{"compound": "monoclinic zirconium(IV) oxide", "system": "scandium-titanium pair (ScZr–TiZr)", "method": "HSE06 hybrid DFT", "remark": "the host may rearrange around Sc_Zr–Ti_Zr(+2); shallow levels aren't counted", "highest stable charge [e]": 2}
{"compound": "4H-carborundum", "space_group": "P6₃mc", "system": "gallium-gallium pair (GaSi–GaSi)", "method": "HSE06 hybrid DFT", "remark": "shallow levels aren't counted", "highest stable charge [e]": 0, "lowest stable charge [e]": -2}